When Sc6O (P-31m) is calculated with GGA-PBEsol, the bulk resistivity at room temperature is 56.2 micro-ohm cm.
We ran r2SCAN meta-GGA on Ta2CoAl3 (#166) (at 2.5 GPa) and found that its bulk resistivity at room temperature is 37.8 micro-ohm cm.
We ran GGA-PBEsol on ZrRuNiZn (#216) (remark: doubtful: two programs disagree under PBEsol) and found that its bulk resistivity at room temperature is 22.0 micro-ohm cm.
When NiPd3Si4 (#11) is calculated with r2SCAN meta-GGA, the bulk resistivity at room temperature is 16.7 micro-ohm cm.
When Ti7TaN8 (Fm-3m) is calculated with r2SCAN meta-GGA, the bulk resistivity at room temperature is 21.0 micro-ohm cm.
We ran r2SCAN meta-GGA on Pd3B (Pnma) and found that its bulk resistivity at room temperature is 15.0 micro-ohm cm. In experiments on it, the resistivity is 10 μΩ cm (293 K).
We ran r2SCAN meta-GGA on YNi6Ge4 (#187) and found that its bulk resistivity at room temperature is 37.0 micro-ohm cm.
We ran GGA-PBEsol on L11 PtCu and found that its bulk resistivity at room temperature is 3.2 micro-ohm cm.
When Mn3Pt5 (#65) is calculated with GGA-PBEsol, the bulk resistivity at room temperature is 11.0 micro-ohm cm.
We ran GGA-PBEsol on Mn2RuSn (#119) and found that its bulk resistivity at room temperature is 39.0 micro-ohm cm.
We ran r2SCAN meta-GGA on Mo2GaC (#160) and found that its bulk resistivity at room temperature is 18.6 micro-ohm cm.
When Ni2GaSb (#187) (on the lattice of Ni2SnSb) is calculated with GGA-PBEsol, the bulk resistivity at room temperature is 10.5 micro-ohm cm.